Computed values

When YbMg2RuH8 (P-3m1) is calculated with r2SCAN shifted to the HSE06 gap, the long-wavelength limit of the optical refractive index n∞ is 2.25, the high-frequency dielectric constant is 5.08, the 589 nm refractive index is 2.66, the optical birefringence (λ → ∞) is 0.032, the birefringence at 589 nm is 0.051 and the photon energy hν at the 1 per micron onset of direct absorption is 2.19 eV. When VSiSe3 (R-3) is calculated with r2SCAN+rVV10, the E_exf per unit area is 19.8 meV/Å^2.